{"formula": "tetragonal AlPt9V2", "sg": "P4/mmm, No. 123", "xc": "r2SCAN with spin–orbit coupling", "magnetic anisotropy constant [MJ/m³]": 2.33, "magnetic anisotropy energy [meV per magnetic atom]": 1.3}
{"formula": "Zr9S2", "sg": "I41/amd", "xc": "r2SCAN", "states at the Fermi level per eV per atom of its element (Zr 4d)": 0.93, "states at the Fermi level per eV per atom of its element (S 3p)": 0.071}
{"formula": "tetragonal Pt4HfCa2Ge3", "sg": "P-4m2, No. 115", "xc": "r2SCAN", "unscreened plasma energy of free electrons [eV]": 3.20, "least unscreened plasma energy over polarisations [eV]": 3.03, "lowest plasmon [eV]": 15.22, "sunlight absorbed by an opaque piece [%]": 49, "daylight through a 10 nm film [%]": 31, "width of hyperbolic range [eV]": 0.00}
{"formula": "antiperovskite Mg3NSb", "xc": "r2SCAN", "lattice constant a [Å]": 4.339, "density [g/cm³]": 4.241, "mean distance to the nearest neighbour [Å]": 2.349, "mean distance from Mg to its 2 nearest neighbours [Å]": 2.170}
{"formula": "cubic CoMg6O8", "sg": "Fm-3m, No. 225", "xc": "r2SCAN+U", "distance to the next valence band of its spin [eV]": 0.00}
{"formula": "orthorhombic Pd2Ni", "sg": "Pnma, No. 62", "xc": "r2SCAN", "volume [Å³/atom]": 13.8}
{"formula": "cubic NiCa3Ba", "sg": "Pm-3m, No. 221", "xc": "r2SCAN", "permittivity at 633 nm (ε1)": -4.7, "permittivity at 633 nm (ε2)": 10}
{"formula": "monoclinic ordered SrIn0.5Al1.5", "sg": "Cm, No. 8", "xc": "r2SCAN", "states at the Fermi level [per eV per atom]": 0.20}
{"formula": "orthorhombic ZrBa3F10", "sg": "Cmcm, No. 63", "xc": "HSE06", "calculated least direct gap [eV]": 8.28, "calculated band gap with spin-orbit coupling [eV]": 8.28}
{"formula": "Ba2LuInSe5", "sg": "Cmc21", "xc": "HSE06", "calculated band gap [eV]": 2.09}
{"formula": "monoclinic AuBiSrSe3", "sg": "P2_1/m, No. 11", "xc": "r2SCAN+rVV10", "bulk modulus [GPa]": 49}
{"formula": "orthorhombic Mo5NbTa6", "sg": "Immm, No. 71", "xc": "HSEsol", "volume [Å³/atom]": 16.4}
{"formula": "trigonal Al7Zn4Ag", "sg": "P-3m1, No. 164", "xc": "r2SCAN", "states at the Fermi level [per eV per atom]": 0.31}
{"formula": "hexagonal Zn3Rh2Ba", "sg": "P6/mmm, No. 191", "xc": "r2SCAN", "wavelength (dip in reflectance) [nm]": 520, "reflectance (dip in reflectance) [%]": 42}
{"formula": "hexagonal CrV2N", "sg": "P6_3/mmc, No. 194", "xc": "PET-OMat-S (machine-learned potential)", "formation energy [eV/atom]": -0.50}
{"formula": "orthorhombic TaCs3Te2S2", "sg": "Pnma, No. 62", "xc": "r2SCAN+rVV10", "volume [Å³/atom]": 41.8}
{"formula": "cubic MoNb2Al", "sg": "Fm-3m, No. 225", "xc": "PBEsol", "volume [Å³/atom]": 16.4}
{"formula": "SrCaAgBi", "sg": "F-43m", "xc": "PET-OMAD-S (machine-learned potential)", "formation energy [eV/atom]": -0.62}
{"formula": "tetragonal PdRhTi4", "sg": "P4/mmm, No. 123", "case": "under biaxial strain of -3% in the (001) plane", "xc": "OFR2", "density of states within about 0.2 eV of the Fermi level [states/eV per atom]": 0.612, "energy relative to the unstrained cell [meV/atom]": 13.13, "mean in-plane stress, positive in tension [GPa]": -3.805}
{"formula": "Ca3Pt2Zn4", "sg": "C2/m", "xc": "r2SCAN", "states at the Fermi level per eV per atom of its element (Ca 3d)": 0.43, "states at the Fermi level per eV per atom of its element (Pt 5d)": 0.17, "states at the Fermi level per eV per atom of its element (Zn 3d)": 0.007}
{"formula": "monoclinic Zr2Sc2N3", "sg": "C2/m, No. 12", "case": "neutral nitrogen vacancy defect", "xc": "r2SCAN", "change of the net moment by a vacancy [μB]": 0.00}
{"formula": "junction between Ge and In0.4375Al0.5625As0.1875P0.8125 on Ge(110)", "xc": "HSE06 with spin–orbit coupling", "hole barrier from the first layer into the second [eV]": 1.233, "calculated first layer's gap [eV]": 0.716, "calculated second layer's gap [eV]": 2.050}
{"formula": "tetragonal Mo2Co4TiTa", "sg": "P-4m2, No. 115", "xc": "r2SCAN", "calculated band gap [eV]": 0.00}
{"formula": "orthorhombic MnCa2B10", "sg": "Pbam, No. 55", "xc": "r2SCAN", "resistivity times mean free path along worst axis [×10⁻¹⁶ Ω m²]": 212}
{"formula": "orthorhombic Co13Rh3", "sg": "Cmm2, No. 35", "xc": "BEEF-vdW", "remark": "doubtful: it includes the strain energy of another functional's geometry", "formation energy [eV/atom]": 0.05}
{"formula": "tetragonal CoTa2Ti2", "sg": "I4/mmm, No. 139", "xc": "r2SCAN", "sizes of spin moments (with spin-orbit coupling, Ti) [μB]": 0.26, "sizes of spin moments (with spin-orbit coupling, Co) [μB]": 1.35}
{"formula": "rhombohedral Sn2Cu4S5", "sg": "R-3m, No. 166", "xc": "r2SCAN", "states at the Fermi level per eV per atom of its element (Cu 3d)": 0.52, "states at the Fermi level per eV per atom of its element (Sn 5s)": 0.16, "states at the Fermi level per eV per atom of its element (Sn 5p)": 0.060, "states at the Fermi level per eV per atom of its element (S 3p)": 0.53}
{"formula": "orthorhombic PaLiO3", "sg": "Pnma, No. 62", "xc": "r2SCAN", "distance to the next valence band [eV]": 0.17}
{"formula": "tetragonal ordered TiIn0.5Al0.5", "sg": "P4/mmm, No. 123", "xc": "HSE06", "elastic Debye temperature [K]": 456.4}
{"formula": "hexagonal InCuNd", "sg": "P-62m, No. 189", "xc": "r2SCAN", "bulk modulus [GPa]": 75}
{"formula": "trigonal In3CuPd2La3", "sg": "P31m, No. 157", "case": "neutral indium vacancy defect, supercell of 27 atoms", "xc": "r2SCAN", "mean outward shift of the defect site's first shell of neighbours [Å]": 0.026, "largest shift of a host atom [Å]": 0.201}
{"formula": "monoclinic GaCd2Ag2AsTe6", "sg": "Cm, No. 8", "xc": "at 0 K, r2SCAN", "largest clamped Pockels coefficient r [pm/V]": 15.48, "largest clamped n³r [pm/V]": 485.7, "clamped n³r over the permittivity along the field in the best direction [pm/V]": 35.06}